DFT results

InZnScY (#216) by PBEsol -> unit-cell volume (Z = 4) 350.0 Å³
TaLaO<sub>4</sub> (#115) by LDA -> unit-cell volume 72.06 Å³, number of formula units Z 1
RuLiCl<sub>6</sub> (#148) by PBEsol (remark: not the ground state) -> unit-cell volume (hexagonal axes, Z = 3) 511.0 Å³
TiRuNiPt (P4mm) by PET-OMat-S (machine-learned potential) -> unit-cell volume (4 atoms) 56.19 Å³
Co4Ag4CuRu3 (Cm) by PBEsol -> unit-cell volume 324.8 Å³, number of formula units Z 2
Ta<sub>2</sub>YLuO<sub>8</sub> (#3) by revPBE -> unit-cell volume (12 atoms) 152.8 Å³, volume per atom 12.73 Å³
NiAg<sub>8</sub> (#139) by vdW-DF3-opt1 -> unit-cell volume (Z = 2) 291.5 Å³
Ca<sub>2</sub>SiO<sub>4</sub> (#227) by r2SCAN -> unit-cell volume 677.6 Å³, number of formula units Z 8
In<sub>2</sub>Ir (#225) by r2SCAN -> unit-cell volume 256.3 Å³, number of atoms in the cell 12
InAgRb<sub>2</sub>F<sub>6</sub> (#225) by r2SCAN -> unit-cell volume 709.5 Å³, number of formula units Z 4, volume per atom 17.74 Å³
MgCdTe<sub>2</sub> (#156) by PBEsol -> unit-cell volume (4 atoms) 135.3 Å³, volume per atom 33.83 Å³
chalcopyrite AgGaSe2 (I-42d) by PBEsol -> unit-cell volume (Z = 4) 388.6 Å³, volume per atom 24.29 Å³